Calculated properties

Calculations on hole transport in SnY4Te4 in C2/m, No. 12 with HSE06+SOC yield a Seebeck coefficient at 600 K and a carrier concentration of 1e+18 cm⁻³ of -51 μV/K, a Seebeck coefficient at 600 K and a carrier concentration of 1e+19 cm⁻³ of -48 μV/K, a Seebeck coefficient at 600 K and a carrier concentration of 1e+20 cm⁻³ of -6 μV/K and a Seebeck coefficient at 600 K and a carrier concentration of 1e+21 cm⁻³ of 30 μV/K.
Calculations on Sr5TeS3Se in Cm with DFT (r2SCAN) yield a heat of formation of -2.3 eV/atom.
Calculations on Ir5Rh3Fe2 in C2/m, No. 12 with DFT (r2SCAN) yield a 3d-projected electron count per Fe site in the occupied bands of 6.5, an occupied Fe 3d band centre relative to EF of -3.58 eV, a 4d-projected electron count per Rh site in the occupied bands of 8.2, an occupied Rh 4d band centre relative to EF of -3.19 eV, a 5d-projected electron count per Ir site in the occupied bands of 7.9 and an occupied Ir 5d band centre relative to EF of -3.64 eV.
With DFT (r2SCAN), we obtain for AlCu2BS4 in I-4, No. 82 (remark: signs depend on the cell's orientation) a r51^el of 0.51 pm/V and a r13^el of 0.50 pm/V.
Calculations on β-potassium tetrahydroborate with DFT (r2SCAN) yield a DOS effective mass md* of the conduction band of 1.8 m_e, a Nc at room temperature of 6.3e+19 per cm³, an energy separation between the two lowest conduction bands of 0.00 eV, a hole effective mass of 3.4 m_e, a hole DOS mass mdh of 5.8 m_e and a 300 K effective density of valence-band states NV of 3.5e+20 per cm³.
Calculations on Fe3Ni2 in P4/mmm with DFT (r2SCAN) yield a Fe–Fe nearest-neighbor distance of 2.50 Å, a dNN(Fe–Ni) of 2.50 Å and a Ni–Ni nearest-neighbor distance of 2.50 Å.
With DFT (r2SCAN), we obtain for potassium aluminum molybdate in P-3m1, No. 164 a dNN(Mo–O) of 1.72 Å, a dNN(Al–O) of 1.89 Å and a dNN(K–O) of 2.84 Å.
With DFT-LDA, we obtain for Al4NP2As in R3m, No. 160 a heat of formation of -0.6 eV/atom.
With DFT (r2SCAN), we obtain for ytterbium thioaluminate in Cccm, No. 66 (at a temperature of 300 K) a 50% thermal conductivity accumulation frequency of 110 cm⁻¹ and a 90% thermal conductivity accumulation frequency of 279 cm⁻¹.
Calculations on CdGaF5·7H2O in P-1, No. 2 with r²SCAN+rVV10 yield an energy above the hull (EAH) of 0.0 meV atom⁻¹, an E_coh of 3.70 eV/atom and a ρ of 2.72 g cm⁻³. When CdGaF5(H2O)7 (phase not stated) is measured, the density is 2.79 g/cm³ (298 K).
Calculations on Zr4GeSb in P4/mcc, No. 124 with DFT (r2SCAN) yield a CIE 1976 lightness of 76, an a* value of 1, a colour coordinate b* of 4 and a chroma C* of 4.
Calculations on Rh2WMg in P4/mmm, No. 123 (biaxial ε∥ = +3%, (100) plane) with hybrid DFT (HSE06) (remark: without LO-TO splitting) yield a highest Γ-point phonon frequency of 248 cm⁻¹.
With DFT (PBEsol), we obtain for La3YLu2Sb3Bi3 in Cm, No. 8 a density of states within about 0.4 eV of the Fermi energy of 0.194 states/eV per atom, a VRH shear modulus G of 31.78 GPa, a Young's modulus (Voigt–Reuss–Hill average) of 80.82 GPa, a Γ-point frequency of the computational cell's topmost phonon branch of 157.0 cm⁻¹, a mixing enthalpy with respect to R3m LaYSbBi and R3m LaLuSbBi of 1.010 meV atom⁻¹ and a VRH Poisson's ratio of 0.272.
Calculations on ZrLiSe2 in P-3m1, No. 164 with rev-vdW-DF2 yield a V/N of 20 Å³ per atom.
With SevenNet-l3i5 (machine-learned potential), we obtain for the (110) surface of MnCu2Ga in Fm-3m (6.2 Å film) a surface energy per unit area of 1.1 J m-2.
With hybrid DFT (HSE06), we obtain for TiMn2Sr6Ge3O18 in P-3m1, No. 164 a computed direct band gap of 2.84 eV.